First-principles data

* Zr2WGe2 (P4/mbm): r2SCAN density 9.563 g/cm³, mean distance to the nearest neighbour 2.623 Å, lattice constant a 6.816 Å, lattice constant c 3.824 Å, mean distance from Ge to its 9 nearest neighbours 2.732 Å
* gamma-Bi2Sn2O7, +2% biaxial strain in the (110) plane: HSE06 density 8.352 g/cm³, mean distance to the nearest neighbour 2.133 Å, shortest distance from Bi to its first shell of neighbours 2.306 Å, longest distance from Bi to its first shell of neighbours 2.648 Å, strain normal to the (110) plane -1.636 %
* Mn3SnGe2 (P6/mmm): r2SCAN density 6.94 g/cm³
* Cu2HfGa (Fm-3m): r2SCAN density 10.81 g/cm³, energy above competing phases 69 meV/atom, cohesive energy 4.55 eV/atom, states at Fermi level 0.27 per eV per atom
* Li5Mn7O16 (R3): r²SCAN+U density 4.14 g/cm³, energy above competing phases -4 meV/atom
* CuAuSe2 (C2/m): r²SCAN+rVV10 density 8.84 g/cm³, energy above competing phases 39 meV/atom, cohesive energy 3.44 eV/atom, states at Fermi level 0.26 per eV per atom
* SnZnGaOx glass (Sn:Zn:Ga = 55:34:11): r²SCAN+rVV10 (remark: a learned potential made the glass) density 6.224 g/cm³, Young's modulus 124.245 GPa, mean coordination of the cations 5.276, mean bond length 2.035 Å, formation energy -1.739 eV/atom
* CuAl3P2Se2 (P-4m2): r2SCAN density 3.60 g/cm³, energy above competing phases 6 meV/atom, cohesive energy 4.06 eV/atom
* AuTl2 (I4/mcm): r2SCAN density 13.10 g/cm³, energy above competing phases 21 meV/atom, cohesive energy 2.57 eV/atom, states at Fermi level 0.34 per eV per atom
* V3PdSb3 (P6_3/mmc): r²SCAN+rVV10 density 7.81 g/cm³, energy above competing phases 289 meV/atom, cohesive energy 3.99 eV/atom, states at Fermi level 0.54 per eV per atom
* indium silicon tin oxide glass (Si/(In+Si+Sn) = 0.06, Sn/(In+Si+Sn) = 0.06): r²SCAN+rVV10 (remark: a learned potential made the glass) density 6.59 g/cm³
* CuAuGeSe3 (Cc): r²SCAN+rVV10 density 6.86 g/cm³, energy above competing phases 93 meV/atom, cohesive energy 3.50 eV/atom